Zn₃Pt₁₂Mo (P4/mmm) by DFT-r2SCAN -> field gradient's asymmetry (Mo) 0.00
GaNiSb (R3̄m) by DFT-r2SCAN -> computed band gap 0.00 eV
K2Se2O7 (C2/c) by DFT-HSE06 -> formation energy -1.12 eV/atom
In2Al3As3P2 (R3m) by DFT-HSE06 -> lowest optical phonon at the zone centre (negative if imaginary) 44.00 cm⁻¹
K3ScCl6 (P21/c) by r2SCAN+rVV10 -> electron mass (normal to the ab plane) 17 m_e, electron mass (along b) 19 m_e, electron mass (along a) 38 m_e
LaScPd5Si2 (P4/mmm) by DFT-r2SCAN -> states at the Fermi level 0.34 per eV per atom
roquesite (InCuS₂), native copper interstitial by r2SCAN with HSE06 band edges -> transition level above valence band (+1/0) 1.18 eV, transition level below conduction band (+1/0) 0.01 eV
CuFeHfSc (P4mm) by DFT-r2SCAN -> magnetisation 0.12 T, spin polarisation at Fermi level -9 %
Y3CuO6 (P-1), interstitial H by r2SCAN with HSE06 band edges -> emission width at 300 K (hole capture at charge 0) 0.54 eV
AlCo₂LaO₅ (C2/c) by r2SCAN+U -> density 6.27 g/cm³
ZnTlCsF₄ (P2₁/m) by DFT-r2SCAN -> computed least direct gap with spin-orbit coupling 3.86 eV
TiNiLa₂S₅ (Cmc2₁) by DFT-r2SCAN -> mean Bader charge (La) 1.87 e, mean Bader charge (Ni) 0.36 e, mean Bader charge (Ti) 1.70 e, mean Bader charge (S) -1.16 e